At the AM05 level, tetragonal ZnLiNO4 (space group I-4) shows a volume of the unit cell (Z = 2) of 148.9 Å³.
According to PET-MAD-S 1.6 (machine-learned potential), Ti2TaCu6 (space group P6/mmm) has a cell volume of 119.5 Å³ and a number of formula units Z of 1.
According to MACE-MPA-0 (machine-learned potential), trigonal MoTiN2 (space group P-3m1) has a unit-cell volume (4 atoms) of 39.65 Å³.
According to r2SCAN meta-GGA, tetragonal In2Rh2RuHf (space group P4/nmm) has a unit cell volume of 198.1 Å³ and a number of atoms in the cell of 12.
At the r2SCAN meta-GGA level, tetragonal LiOH (space group P4/nmm) shows a unit-cell volume of 52.74 Å³ and a number of formula units Z of 2.
According to r2SCAN-L, kotulskite (PdTe) has a volume of the unit cell (Z = 2) of 88.45 Å³.
According to r2SCAN meta-GGA, rhombohedral Ir3Sr2O8 (space group R-3m) has a unit-cell volume (hexagonal axes, 39 atoms) of 549.5 Å³ and a volume per atom of 14.09 Å³.
At the r2SCAN+rVV10 level, Ac4GeSe3 (space group I4/mmm) shows a volume of the conventional unit cell of 514.2 Å³, a number of atoms in the cell of 16 and a volume per atom of 32.14 Å³.
According to rSCAN, MgPdNiIn (space group F-43m) has a volume of the unit cell of 248.6 Å³ and a number of atoms in the cell of 16.
At the PET-OMat-S (machine-learned potential) level, rock-salt PbTe (space group Fm-3m) shows a unit cell volume of 283.9 Å³ and a number of formula units Z of 4.
At the r2SCAN meta-GGA level, monoclinic PdNi3TiZr2As4 (space group Pm) shows a unit-cell volume (Z = 1) of 177.4 Å³ and a volume per atom of 16.13 Å³.
At the HSE06 hybrid DFT level, ZrTa2C (space group C2/m) shows a volume of the conventional unit cell (Z = 2) of 129.4 Å³ and a volume per atom of 16.18 Å³.
At the DFT (PBE) level, tetragonal Cr5B2Si (space group I4/mcm) shows a unit cell volume (Z = 4) of 323.5 Å³ and a volume per atom of 10.11 Å³.
According to DFT-LDA, Y2InAlO6 (space group R3) has a unit-cell volume (hexagonal axes) of 358.4 Å³, a number of atoms in the cell of 30 and a volume per atom of 11.95 Å³.
At the r2SCAN meta-GGA level, ZnInAlO4 (space group R3m) shows a unit cell volume (hexagonal axes, 21 atoms) of 234.8 Å³.
According to DFT (PBEsol), Ag2ZnHfTe4 (space group I-4) has a unit cell volume (16 atoms) of 494.0 Å³.